We ran r2SCAN+SOC on NaZnCl3 (space group C2/c, No. 15) and found that its spin-splitting energy ΔE (VB) is 0.00 meV, its coefficient α of the SOC-induced valence-band spin splitting is 0.00 eV Å, its conduction-band spin splitting is 0.00 meV and its conduction band spin splitting parameter α_c is 0.00 eV Å. When Ag2HgSiSe4 (space group I-42m, No. 121) is calculated with GGA-PBEsol, the softest optical mode frequency at q = 0 (negative if unstable) is 18.13 cm-1. When HfSi2GeO8 (space group Cmm2, No. 35) is calculated with HSE, the calculated band gap E_g is 4.6 eV. We ran r²SCAN on Rb2Si4O9 (space group P6_3/m, No. 176) and found that its bulk elastic modulus is 101 GPa. We ran r2SCAN+U+rVV10 on KCrVBr6 (space group P-31c, No. 163) and found that its spontaneous magnetization is 0.26 T. When Rb2ZnGe (space group Cmcm, No. 63) is calculated with r²SCAN, the enthalpy of formation is -0.2 eV/atom. We ran r2SCAN+rVV10 on Tl2U2HfSe6 (space group C2/m, No. 12) and found that its hole effective mass along [100] is 0.86 mₑ, its b-axis hole mass m_h,b is 0.97 mₑ and its effective mass of holes along c* is 45 mₑ. We ran PET-OMat-S (machine-learned potential) on Ga2Al2PSb3 (space group R3m, No. 160) and found that its elastic stiffness constant C44 is 26.56 GPa, its polycrystalline Poisson's ratio ν (Hill average) is 0.259, its Vickers hardness H_V from an empirical formula is 4.441 GPa, its longitudinal wave speed c_L in a polycrystal is 4.536 km/s, its shear sound speed (polycrystalline) is 2.586 km/s and its Debye temperature from elastic constants is 282.4 K. We ran r2SCAN+rVV10 on MgBe2Te3 (space group Cc, No. 9) (at 300 K) and found that its lattice thermal conductivity along the a axis within a single 100 nm grain is 7.2 W/(m K), its κ_L ∥ b (within one 100 nm grain) is 6.3 W/(m K) and its intragranular κ_lat along the c axis (grain size 100 nm) is 7.2 W/(m K). We ran HSE on NaSr2SbO (space group P4/mmm) and found that its calculated band gap E_g is 1.0 eV. When Pd2Si (space group P4/nmm, No. 129) is calculated with r²SCAN, the density of states at the Fermi level is 0.13 per eV per atom. When Hg4ZnTe5 (space group R3m, No. 160) is calculated with GW (G0W0 from HSE06), the calculated min. direct gap is 0.26 eV, the QP renormalization factor Z_VBM is 0.74 and the spectral weight of the quasiparticle peak at the CBM is 0.76.